{"formula": "rock-salt AlSb", "sg": "Fm-3m", "xc": "r2SCAN", "volume of the unit cell [Å³]": 187.7, "number of formula units Z": 4, "volume per atom [Å³]": 23.46}
{"formula": "Hg3As2", "sg": "Pn-3m", "xc": "PBE", "unit cell volume [Å³]": 284.9, "number of formula units Z": 2, "volume per atom [Å³]": 28.49}
{"formula": "cubic caesium iodide", "sg": "Fm-3m, #225", "xc": "r2SCAN+rVV10", "conventional cell volume [Å³]": 451.8, "number of atoms in the cell": 8, "volume per atom [Å³]": 56.48}
{"formula": "tetragonal AgCu2PS4", "sg": "I-42m, #121", "xc": "PET-OMat-S+D3(BJ) (machine-learned potential)", "unit cell volume [Å³]": 286.8, "number of atoms in the cell": 16, "volume per atom [Å³]": 17.93}